Computed values

## ZnMgO2 (P-4m2)
LDA results
unit-cell volume: 45.34 Å³
number of formula units Z: 1
volume per atom: 11.33 Å³